Calculated properties

With r2SCAN meta-GGA, we obtain for Cu9Zn5 [R-3m] a mass density of 8.74 g/cm^3, an energy above the convex hull of competing phases of 49 meV per atom, a cohesion energy of 3.07 eV atom⁻¹ and an electronic density of states at the Fermi level N(E_F) of 0.26 per eV per atom.
Calculations on holes in triclinic BaGa2SiS6 [P1, no. 1] with r2SCAN+SOC yield a thermopower at 600 K for a doping level of 1e+18 cm⁻³ of 768 μV/K, a thermopower at 600 K for a doping level of 1e+19 cm⁻³ of 570 μV/K, a thermopower at 600 K for a doping level of 1e+20 cm⁻³ of 372 μV/K and a thermopower at 600 K for a doping level of 1e+21 cm⁻³ of 175 μV/K.